First-principles data

When a scandium-on-hafnium substitution in HfO2 glass is calculated with HSE (remark: this method missed its lab check; a learned potential made the glass; only 2 of 6 sites gave a value), the standard deviation over sites of the vertical charge transition level above the VBM, charge -1 to 0 is 0.06 eV.